Computed values

ZnUO₄ (P2₁/c, no. 14), Li at the Zn position
functional: the study of a defect in HSE06 (on r2SCAN's structures)
HSE06 donor charge transition level below the conduction band minimum: 2.96 eV
defect acceptor charge transition level (CTL) relative to EV from the HSE06 hybrid functional: 0.63 eV
deepest defect energy level above the VBM or below the CBM, whichever is closer (DFT-HSE06): 0.63 eV